Simulation summary

Within PBEsol, N1 W1 Zr1 in P3m1 is found to have a resistivity times mean free path, ρλ (mean over directions) of 13.33 10⁻¹⁶ Ω m², a resistivity times mean free path, ρλ (in the basal plane) of 13.74 10⁻¹⁶ Ω m², a resistivity times mean free path, ρλ (along c) of 12.58 10⁻¹⁶ Ω m², a Poisson's ratio (Hill average) of 0.283, a longitudinal speed of sound in a polycrystal of 5.957 km/s and a transverse speed of sound in a polycrystal of 3.275 km/s.
Within PBEsol, Al1 Co1 Cu1 Nb1 in P4mm is found to have a resistivity times mean free path, ρλ (mean over directions) of 11.37 10⁻¹⁶ Ω m², a resistivity times mean free path, ρλ (in the basal plane) of 8.806 10⁻¹⁶ Ω m², a resistivity times mean free path, ρλ (along c) of 27.25 10⁻¹⁶ Ω m², a Poisson's ratio (Hill average) of 0.295, a longitudinal speed of sound in a polycrystal of 6.184 km/s and a transverse speed of sound in a polycrystal of 3.336 km/s.